Simulation summary

At the RPBE level, rock-salt calcium telluride shows a unit-cell volume of 273.0 Å³, a number of formula units Z of 4 and a volume per atom of 34.12 Å³.
According to DFT (r2SCAN), SnTeS4 (P2/c) has a unit-cell volume (Z = 2) of 304.9 Å³.